Ti2Pd2Ag2InAl [P-4m2] | r2SCAN | C11: 211 GPa | C12: 69.8 GPa | C13: 129 GPa | C33: 144 GPa | C44: 77.5 GPa | C66: 18.3 GPa
orthorhombic B4RuZr [Cmmm] | r2SCAN | Zr 4d partial density of states at the Fermi level per eV per Zr atom: 0.36 | Ru 4d partial density of states at the Fermi level per eV per Ru atom: 0.63 | B 2p partial density of states at the Fermi level per eV per B atom: 0.11